Computed values

Formula  Symmetry  Functional  States at the Fermi level [per eV per atom]
CaScPd2Al4  Amm2  DFT (r2SCAN)  0.50
Ga1 Mg1 Rh4 Zn2  P4/mmm  DFT (r2SCAN)  0.37